{"formula": "tetragonal CrPt6Pb", "sg": "P4/mmm", "xc": "r2SCAN meta-GGA", "volume per atom [A^3/atom]": 16}